Simulation summary

Within GGA-PBEsol, Ti2MoSn (P42/mmc) is found to have a volume of the conventional unit cell (Z = 2) of 134.1 Å³.

Rb2AuInBr6 (P1) was studied in r2SCAN+rVV10, where its volume of the conventional unit cell equals 329.8 Å³ and its number of formula units Z equals 1.

SnSiO4 (I-4) was studied in GGA-PBEsol, where its volume of the conventional unit cell equals 214.4 Å³ and its number of formula units Z equals 2.

Pb4V2O4(Se2O5)(SeO3)4 (Fdd2) was studied in RPBE (remark: it relaxed far from the starting structure), where its volume of the conventional unit cell (264 atoms) equals 5380 Å³.

ZrTiCl2 (P3m1) was studied in rev-vdW-DF2, where its volume of the conventional unit cell equals 81.28 Å³, its number of formula units Z equals 1 and its volume per atom equals 20.32 Å³.

ScIn3O6 (R3) was studied in WC, where its volume of the conventional unit cell (hexagonal axes) equals 380.0 Å³, its number of formula units Z equals 3 and its volume per atom equals 12.67 Å³.

rock-salt SrO (Fm-3m) was studied in GGA-PBE, where its volume of the conventional unit cell (8 atoms) equals 139.6 Å³.

Within HSE06, ZrNbMoCu (F-43m) is found to have a volume of the conventional unit cell of 269.9 Å³ and a number of atoms in the cell of 16.

Within GFN1-xTB (tight binding), ordered Sn0.3125Ge0.6875 (Pm) is found to have a volume of the conventional unit cell of 429.1 Å³ and a number of atoms in the cell of 16.

Within HSE06+D3, SmPd2Al3 (P6/mmm) is found to have a volume of the conventional unit cell (6 atoms) of 101.9 Å³.

Within PET-OMat-S (machine-learned potential), Li2RuGa3 (R-3m) is found to have a volume of the conventional unit cell (hexagonal axes, Z = 3) of 299.7 Å³.

Within SOGGA, Cr3Sn (Pm-3n) is found to have a volume of the conventional unit cell of 105.3 Å³ and a number of atoms in the cell of 8.